Formula & Symmetry & Case & Functional & Remark & Result & experiment \\
\hline
BiScTe3 & R3m & interstitial Te & r2SCAN+rVV10 with HSE06 band edges & further charges may be stable & transition level ε(2+/1+) measured from the VBM 0.14 eV; transition level ε(2+/1+) measured down from the CBM 1.15 eV; transition level ε(1+/0) measured from the VBM 0.32 eV; transition level ε(1+/0) measured down from the CBM 0.97 eV; transition level ε(0/2-) measured from the VBM 0.61 eV; transition level ε(0/2-) measured down from the CBM 0.67 eV & - \\
orthorhombic barium orthosilicate & Pnma, No. 62 & Ni$_{\mathrm{Si}}$ & hybrid DFT (HSE06) & - & transition level ε(2-/3-) measured from the VBM 5.30 eV; transition level ε(2-/3-) measured down from the CBM 1.12 eV & - \\
wolframite-type indium vanadate & P2/c, No. 13 & O$_{\mathrm{i}}$ & r2SCAN with HSE06 band edges & - & transition level ε(0/2-) measured from the VBM 2.32 eV & - \\
pectolite (NaCa$_2$Si$_3$O$_8$(OH)) & - & v$_{\mathrm{Na}}$ & hybrid DFT (HSE06) & further charges may be stable & transition level ε(0/1-) measured from the VBM 0.91 eV; transition level ε(0/1-) measured down from the CBM 5.85 eV & - \\
GeSb$_4$S$_7$ & P2$_1$/m, No. 11 & Te$_{\mathrm{Sb}}$, site 2e at 0.42 0.25 0.88 & hybrid DFT (HSE06) & - & transition level ε(1+/1-) measured from the VBM 1.22 eV; transition level ε(1+/1-) measured down from the CBM 0.41 eV & - \\
polar orthorhombic hafnium oxide & Pca2$_1$, No. 29 & As$_{\mathrm{i}}$ & r2SCAN with HSE06 band edges & - & transition level ε(5+/3+) measured from the VBM 1.88 eV; transition level ε(5+/3+) measured down from the CBM 4.21 eV; transition level ε(3+/1+) measured from the VBM 2.97 eV; transition level ε(3+/1+) measured down from the CBM 3.12 eV; transition level ε(1+/1-) measured from the VBM 3.60 eV; transition level ε(1+/1-) measured down from the CBM 2.48 eV & - \\
wurtzite cadmium sulfide & - & S$_{\mathrm{i}}$ & hybrid DFT (HSE06) & - & transition level ε(2+/1+) measured from the VBM 0.42 eV; transition level ε(2+/1+) measured down from the CBM 1.81 eV; transition level ε(1+/0) measured from the VBM 0.64 eV; transition level ε(1+/0) measured down from the CBM 1.59 eV & - \\
CuInSiS4 & I-4 & Ni on Cu's site & hybrid DFT (HSE06) & further charges may be stable & transition level ε(1+/0) measured from the VBM 1.02 eV; transition level ε(1+/0) measured down from the CBM 1.69 eV & - \\
low-temperature monoclinic bismuth phosphate & - & O$_{\mathrm{i}}$ & DD-RSH-CAM & - & transition level ε(2+/0) measured from the VBM 1.97 eV; transition level ε(2+/0) measured down from the CBM 4.51 eV; transition level ε(0/2-) measured from the VBM 3.65 eV; transition level ε(0/2-) measured down from the CBM 2.84 eV & - \\
Sr3TeS2 & Immm & N on Te's site & hybrid DFT (HSE06) & - & transition level ε(1+/0) measured from the VBM 0.40 eV; transition level ε(1+/0) measured down from the CBM 2.25 eV; transition level ε(0/1-) measured from the VBM 1.24 eV; transition level ε(0/1-) measured down from the CBM 1.41 eV & - \\
Sr$_2$Zr$_7$O$_{16}$ & R-3, No. 148 & v$_{\mathrm{Zr}}$, site 18f at 0.0 0.37 0.89 & hybrid DFT (HSE06) & - & transition level ε(1+/1-) measured from the VBM 1.65 eV; transition level ε(1+/1-) measured down from the CBM 4.02 eV & - \\
ordered Hg$_{0.5}$Cd$_{0.5}$Te$_{0.5}$Se$_{0.5}$ & R3m, No. 160 & H$_{\mathrm{i}}$ & r2SCAN+rVV10 with HSE06 band edges & - & transition level ε(1+/0) measured from the VBM 0.40 eV; transition level ε(1+/0) measured down from the CBM 0.00 eV & - \\
Ba2PtZrO6 & Fm-3m & O vacancy & DD-RSH-CAM & further charges may be stable & transition level ε(2+/1+) measured from the VBM 0.85 eV; transition level ε(2+/1+) measured down from the CBM 3.44 eV; transition level ε(1+/0) measured from the VBM 1.75 eV; transition level ε(1+/0) measured down from the CBM 2.54 eV & - \\
Hg$_3$TeS$_2$ & Cc, No. 9 & v$_{\mathrm{S}}$, site 4a at 0.39 0.26 0.64 & r2SCAN+rVV10 with HSE06 band edges & further charges may be stable & transition level ε(2+/1+) measured from the VBM 0.11 eV; transition level ε(2+/1+) measured down from the CBM 0.01 eV; transition level ε(1+/0) measured from the VBM 0.12 eV; transition level ε(1+/0) measured down from the CBM 0.00 eV & - \\
KCuS & Pnma, No. 62 & K$_{\mathrm{i}}$ & r2SCAN+rVV10 with HSE06 band edges & - & transition level ε(1+/0) measured from the VBM 2.73 eV; transition level ε(1+/0) measured down from the CBM 0.21 eV & - \\
Sr$_2$MgSb$_2$ & Cmc2$_1$, No. 36 & Te$_{\mathrm{Sb}}$, site 4a at 0 0.44 0.79 & r2SCAN+rVV10 with HSE06 band edges & - & transition level ε(1+/0) measured from the VBM 1.34 eV; transition level ε(1+/0) measured down from the CBM 0.02 eV & - \\
Sr$_2$Ge$_3$O$_8$ & C2/m, No. 12 & v$_{\mathrm{Ge}}$, site 4h at 0 0.26 0.5 & r2SCAN with HSE06 band edges & - & transition level ε(2+/1+) measured from the VBM 0.59 eV; transition level ε(2+/1+) measured down from the CBM 4.08 eV; transition level ε(1+/0) measured from the VBM 1.29 eV; transition level ε(1+/0) measured down from the CBM 3.38 eV; transition level ε(0/1-) measured from the VBM 1.81 eV; transition level ε(0/1-) measured down from the CBM 2.85 eV & - \\
Ag$_2$CdSiTeSe$_3$ & Cm, No. 8 & N$_{\mathrm{Te}}$ & hybrid DFT (HSE06) & - & transition level ε(0/1-) measured from the VBM 0.10 eV; transition level ε(0/1-) measured down from the CBM 1.11 eV & - \\
6H-zinc sulfide & P6$_3$mc, No. 186 & F$_{\mathrm{S}}$, site 2b at 1/3 2/3 0.29 & DD-RSH-CAM & - & transition level ε(1+/1-) measured from the VBM 3.13 eV; transition level ε(1+/1-) measured down from the CBM 0.98 eV & - \\
zincblende gallium arsenide & F-43m, No. 216 & Be$_{\mathrm{Ga}}$ & r2SCAN with HSE06 band edges & - & transition level ε(0/1-) measured from the VBM 0.03 eV; transition level ε(0/1-) measured down from the CBM 1.32 eV & GaAs (zincblende, F-43m): defect level above the valence band = 0.028 eV (for Be, acceptor), defect level above the valence band = 0.028 eV (for Be, acceptor, Ga site) \\
CH10AlFN2O6P2 & Cmcm & S on N's site & r2SCAN+rVV10 with HSE06 band edges & - & transition level ε(1+/1-) measured from the VBM 4.00 eV; transition level ε(1+/1-) measured down from the CBM 3.34 eV & - \\
La$_6$MoO$_{12}$ & R-3, No. 148 & Mo$_{\mathrm{i}}$ & r2SCAN with HSE06 band edges & further charges may be stable & transition level ε(3+/2+) measured from the VBM 2.66 eV; transition level ε(3+/2+) measured down from the CBM 1.06 eV & - \\
Ca$_4$Bi$_2$O & I4/mmm, No. 139 & F$_{\mathrm{O}}$ & r2SCAN+rVV10 with HSE06 band edges & further charges may be stable & transition level ε(1+/0) measured from the VBM 1.42 eV; transition level ε(1+/0) measured down from the CBM 0.01 eV & - \\
norsethite barium magnesium carbonate & R-3c, No. 167 & Tb$_{\mathrm{Ba}}$ & hybrid DFT (HSE06) & further charges may be stable; 4f levels left out & transition level ε(1+/1-) measured from the VBM 4.70 eV; transition level ε(1+/1-) measured down from the CBM 1.58 eV; transition level ε(1-/2-) measured from the VBM 5.56 eV; transition level ε(1-/2-) measured down from the CBM 0.72 eV; transition level ε(2-/3-) measured from the VBM 5.64 eV; transition level ε(2-/3-) measured down from the CBM 0.64 eV & - \\
orthorhombic bismuth sulfide & - & P$_{\mathrm{S}}$, site 4c at 0.05 0.25 0.63 & hybrid DFT (HSE06) & further charges may be stable & transition level ε(3+/1-) measured from the VBM 1.03 eV; transition level ε(3+/1-) measured down from the CBM 0.95 eV & - \\
germanium disulfide (GeS$_2$) & I-42d, No. 122 & Ge$_{\mathrm{i}}$ & hybrid DFT (HSE06) & - & transition level ε(2+/0) measured from the VBM 1.87 eV; transition level ε(2+/0) measured down from the CBM 1.83 eV; transition level ε(0/2-) measured from the VBM 2.75 eV; transition level ε(0/2-) measured down from the CBM 0.95 eV & - \\
indium gallium zinc oxide (ZnInGaO$_4$) & Cmcm, No. 63 & F$_{\mathrm{O}}$, site 8f at 0 0.24 0.51 & hybrid DFT (HSE06) & - & transition level ε(1+/0) measured from the VBM 2.72 eV; transition level ε(1+/0) measured down from the CBM 0.02 eV & - \\
wurtzite zinc oxide & - & Cu$_{\mathrm{Zn}}$-Li$_{\mathrm{i}}$ complex & hybrid DFT (HSE06) & - & transition level ε(1+/0) measured from the VBM 1.63 eV; transition level ε(1+/0) measured down from the CBM 0.90 eV & - \\
ordered In$_{0.75}$Al$_{0.25}$Sb & P-43m, No. 215 & v$_{\mathrm{Sb}}$ & r2SCAN+rVV10 with HSE06 band edges & further charges may be stable & transition level ε(1+/1-) measured from the VBM 0.38 eV; transition level ε(1+/1-) measured down from the CBM 0.46 eV & - \\
beta-silicon nitride & - & C$_{\mathrm{Si}}$-v$_{\mathrm{Si}}$ complex & hybrid DFT (HSE06) & the host may rearrange around C_Si–v_Si(-2); C_Si–v_Si(-4) may not be converged; C_Si–v_Si can rearrange into a lower defect & transition level ε(2-/4-) measured from the VBM 3.45 eV; transition level ε(2-/4-) measured down from the CBM 2.33 eV & - \\
columbite magnesium niobate & - & v$_{\mathrm{O}}$, site 8d at 0.08 0.12 0.59 & DD-RSH-CAM & further charges may be stable & transition level ε(2+/1+) measured from the VBM 4.22 eV; transition level ε(2+/1+) measured down from the CBM 2.31 eV; transition level ε(1+/0) measured from the VBM 4.86 eV; transition level ε(1+/0) measured down from the CBM 1.68 eV; transition level ε(0/1-) measured from the VBM 4.89 eV; transition level ε(0/1-) measured down from the CBM 1.64 eV & - \\
olivine-type Mg$_2$GeSe$_4$ & - & Se$_{\mathrm{Ge}}$ & hybrid DFT (HSE06) & - & transition level ε(2+/1+) measured from the VBM 0.19 eV; transition level ε(2+/1+) measured down from the CBM 2.24 eV; transition level ε(1+/0) measured from the VBM 0.72 eV; transition level ε(1+/0) measured down from the CBM 1.71 eV; transition level ε(0/1-) measured from the VBM 1.66 eV; transition level ε(0/1-) measured down from the CBM 0.76 eV & - \\